Simulation summary

[r2SCAN+rVV10] Ba2P2Se6 (P21/c), 300 K: lattice thermal conductivity within one 100 nm grain (a) = 0.69 W/(m K), lattice thermal conductivity within one 100 nm grain (b) = 0.61 W/(m K), lattice thermal conductivity within one 100 nm grain (c) = 0.95 W/(m K)
[DFT-r2SCAN] CuLiNaOF2 (P-1): calculated band gap = 0.54 eV